{"formula": "HfGeS", "sg": "P4/nmm", "xc": "PBEsol + spin-orbit coupling", "phonon cutoff energy [meV]": 39}
{"formula": "rock-salt yttrium bismuthide", "sg": "Fm-3m, #225", "xc": "PBEsol + spin-orbit coupling", "phonon cutoff energy [meV]": 20}
{"formula": "ScHfN2", "sg": "P4/mmm, #123", "xc": "DFT-r2SCAN", "phonon cutoff energy [meV]": 75}